Calculations on α-Ta5Si3 (I4/mcm) with DFT-r2SCAN yield a volume of the unit cell (Z = 4) of 505.0 Å³ and a volume per atom of 15.78 Å³.

With DFT-PBE, we obtain for alpha-MoSi2 a unit-cell volume of 81.35 Å³ and a number of atoms in the cell of 6.

Calculations on RbMnScSe3 (Cmcm) with r2SCAN+rVV10 yield a cell volume V of 634.6 Å³ and a number of atoms in the cell of 24.

Calculations on BiFeO3 (R3m) with DFT-PBE yield a cell volume (hexagonal axes, 15 atoms) of 199.7 Å³.

Calculations on CuPd2Cl6 (C2/c) with r2SCAN+U+rVV10 yield a unit cell volume of 805.3 Å³ and a number of atoms in the cell of 36.

Calculations on Mn3AlAs3 (P21/m) with r2SCAN+rVV10 yield a cell volume (28 atoms) of 468.4 Å³.

With DFT-PBEsol, we obtain for HfNb2N (P4/nmm) a cell volume V (8 atoms) of 117.9 Å³.

Calculations on Mg2Rh2Ge (C2/m) with DFT-PBEsol yield a cell volume V (Z = 2) of 166.6 Å³.

With DFT-r2SCAN, we obtain for Li2Ti3VN6 (C2/m) a unit cell volume of 216.5 Å³, a number of formula units Z of 2 and a volume per atom of 9.020 Å³.

With DFT-HSE06, we obtain for Cu2Ag3Sn (Cmmm) a unit-cell volume of 200.8 Å³ and a number of formula units Z of 2.

With DFT-r2SCAN, we obtain for Na2CdSi (P6_3/mmc) a volume of the unit cell of 198.6 Å³, a number of formula units Z of 2 and a volume per atom of 24.83 Å³.

With PET-OMAD-S (machine-learned potential), we obtain for ordered Mg0.25Hg0.75S0.5Se0.5 (Cm) a unit cell volume of 420.4 Å³, a number of atoms in the cell of 16 and a volume per atom of 26.28 Å³.

With DFT-r2SCAN, we obtain for TiW3Mn4 (Im-3m) a unit-cell volume (Z = 2) of 209.9 Å³ and a volume per atom of 13.12 Å³.

With optB88-vdW, we obtain for WPt2SSe5 (P3m1) a unit cell volume (9 atoms) of 199.0 Å³ and a volume per atom of 22.11 Å³.

Calculations on Cu2FeAlO4 (P-31m) with DFT-r2SCAN yield a volume of the unit cell of 254.6 Å³ and a number of formula units Z of 3.

Calculations on Cr3MnAs4 (P2/m) with MACE-MPA-0 (machine-learned potential) yield a unit cell volume (Z = 1) of 131.9 Å³ and a volume per atom of 16.49 Å³.

Calculations on MgSc2HfTe6 (C2/m) with r2SCAN+rVV10 yield a unit cell volume of 1184 Å³ and a number of atoms in the cell of 40.

Calculations on TiV2Ir (Ama2) with DFT-r2SCAN yield a volume of the conventional unit cell of 225.4 Å³ and a number of formula units Z of 4.

With DFT-r2SCAN, we obtain for Rb3Cd2O4 (C2/m) a unit-cell volume of 384.8 Å³, a number of atoms in the cell of 18 and a volume per atom of 21.38 Å³.

Calculations on KAl3P2S2 (P-4m2) with r2SCANh yield a unit cell volume (8 atoms) of 188.0 Å³.

With DFT-r2SCAN, we obtain for NbP5O15 (P1) a volume of the unit cell (21 atoms) of 288.5 Å³.

With PET-OMat-S (machine-learned potential), we obtain for ordered GeS0.2Se0.8 (R-3m) a unit cell volume (hexagonal axes) of 666.4 Å³, a number of atoms in the cell of 30 and a volume per atom of 22.21 Å³.

Calculations on PtTe8 (C2/m) with r2SCAN+rVV10 yield a unit cell volume of 559.6 Å³ and a number of formula units Z of 2.

With DFT-r2SCAN, we obtain for Ga4PAs3 (P-4m2) a unit-cell volume of 176.7 Å³ and a number of formula units Z of 1.

With vdW-DF3-opt2, we obtain for Na4Bi2O (P2/m) a unit cell volume (Z = 6) of 961.8 Å³ and a volume per atom of 22.90 Å³.

Calculations on InGa4Sb5 (Imm2) with DFT (LDA) yield a unit cell volume of 573.3 Å³ and a number of formula units Z of 2.

Calculations on Mg3ZrRh2 (Amm2) with DFT-r2SCAN yield a unit-cell volume (Z = 2) of 215.6 Å³.

With MS0, we obtain for TiO2 (C2/m) a unit cell volume (18 atoms) of 213.1 Å³ and a volume per atom of 11.84 Å³.

Calculations on In3GaSbAs3 (Amm2) with DFT-r2SCAN yield a unit cell volume of 457.4 Å³, a number of formula units Z of 2 and a volume per atom of 28.59 Å³.

With PET-OMAD-S (machine-learned potential), we obtain for InBAl2Sb4 (Pmm2) a unit-cell volume of 215.9 Å³ and a number of atoms in the cell of 8.

Calculations on La2RuCoO6 (Fm-3m) with DFT-r2SCAN (remark: doubtful) yield a unit cell volume of 482.6 Å³, a number of formula units Z of 4 and a volume per atom of 12.07 Å³.

With r2SCAN+rVV10, we obtain for BeCl2 (I41/acd) a unit cell volume (96 atoms) of 1981 Å³ and a volume per atom of 20.64 Å³.